Computed values

Within r²SCAN+rVV10, GeSi11C12 (space group Pm) is found to have a total spin moment per formula unit of 0.00 μB.
Within r²SCAN+rVV10, Ca2Ni2Zn (space group Immm) is found to have a total spin moment per formula unit of 0.00 μB.